DFT results

1. tetragonal Mg-Ir-Cu compound Mg4IrCu (space group I422, no. 97): DFT (r2SCAN) Cu quadrupolar coupling magnitude 59.1 MHz, maximum copper nuclear quadrupole resonance (NQR) frequency 29.6 MHz
2. trigonal Mo-Cr compound Mo2Cr (space group P-3m1, no. 164): DFT (r2SCAN) Cr quadrupolar coupling magnitude 0.793 MHz, maximum chromium nuclear quadrupole resonance (NQR) frequency 0.396 MHz
3. tetragonal Cu2NiGeTe4 (space group I-42m, no. 121): r2SCAN+rVV10 Ni quadrupolar coupling magnitude 1.89 MHz, maximum nickel nuclear quadrupole resonance (NQR) frequency 0.943 MHz, Vzz(Ge) 0.24 ×10²¹ V/m², quadrupole asymmetry parameter for germanium 0.00, Ge quadrupolar coupling magnitude 1.12 MHz, maximum germanium nuclear quadrupole resonance (NQR) frequency 0.187 MHz
4. monoclinic Sr2GaBiAs (strontium gallium bismuth arsenide) (space group P2_1/m, no. 11): r2SCAN+rVV10 Bi quadrupolar coupling magnitude 390 MHz, maximum bismuth nuclear quadrupole resonance (NQR) frequency 61.5 MHz, Vzz(As) 14.2 ×10²¹ V/m², quadrupole asymmetry parameter for arsenic 0.55, As quadrupolar coupling magnitude 107 MHz, maximum arsenic nuclear quadrupole resonance (NQR) frequency 56.2 MHz